Computed values

Calculations on beta-beryllium monoxide with r2SCAN-L yield a cell volume V of 57.29 Å³ and a number of atoms in the cell of 8.
Calculations on As2KPd2 (P4/mmm) with PET-OMat-S (machine-learned potential) yield a cell volume V (5 atoms) of 103.2 Å³.
With r²SCAN, we obtain for SrNb (Cmcm) a cell volume V of 252.3 Å³ and a number of formula units Z of 4.
Calculations on vacancy-ordered double perovskite Cs2TeCl6 (Fm-3m) with PET-OMAD-S+D3(BJ) (machine-learned potential) yield a cell volume V (36 atoms) of 1043 Å³.
With r²SCAN, we obtain for BeMgN4Si2 (Pc) a cell volume V (Z = 2) of 151.4 Å³.
With LDA, we obtain for AlB3N3P (Cm) a cell volume V of 267.1 Å³ and a number of atoms in the cell of 32.
Calculations on Al2GaInN4 (Pm) with PBE yield a cell volume V of 97.68 Å³, a number of atoms in the cell of 8 and a volume per atom of 12.21 Å³.
Calculations on Br6Cd2Sr (C2/m) with r²SCAN yield a cell volume V of 613.6 Å³ and a number of formula units Z of 2.
With PET-OMAD-S (machine-learned potential), we obtain for Ta2W5 (C2/m) a cell volume V (14 atoms) of 226.7 Å³.
With PBE, we obtain for Mg3SSe3Zn (Cm) a cell volume V of 401.4 Å³ and a number of formula units Z of 2.
Calculations on ZnB2O4 (zinc metaborate) (Cccm) with B3LYP yield a cell volume V of 239.3 Å³, a number of atoms in the cell of 28 and a volume per atom of 8.545 Å³.
Calculations on NO2TiY (I212121) with PBEsol yield a cell volume V (20 atoms) of 226.4 Å³.
With r²SCAN, we obtain for CrFeV4 (P4/mmm) a cell volume V (Z = 1) of 73.44 Å³.
Calculations on AlB6Hf2 (P6/mmm) with r²SCAN yield a cell volume V of 85.05 Å³, a number of atoms in the cell of 9 and a volume per atom of 9.450 Å³.
With PET-OMAD-S (machine-learned potential), we obtain for NbPbS2 (P63/mmc) a cell volume V of 170.6 Å³ and a number of atoms in the cell of 8.
With PBEsol, we obtain for N12Sc11Zn (Cmmm) a cell volume V of 531.8 Å³ and a number of atoms in the cell of 48.